PBEsol predicts that Zr2CrIr (#65) (remark: doubtful: it relaxed to a cell whose proportions differ from the given one's by over 8%) has a unit-cell volume of 135.0 Å³, a number of atoms in the cell of 8 and a volume per atom of 16.88 Å³.
GFN1-xTB (tight binding) predicts that germanium (#206) has a volume of the conventional unit cell of 361.0 Å³, a number of atoms in the cell of 16 and a volume per atom of 22.57 Å³.
rev-vdW-DF2 predicts that CdO (Fm-3m) has a conventional cell volume (8 atoms) of 106.8 Å³ and a volume per atom of 13.34 Å³.
r2SCAN predicts that Ti2Mo2C3 (#166) has a volume of the unit cell (hexagonal axes, Z = 3) of 232.7 Å³.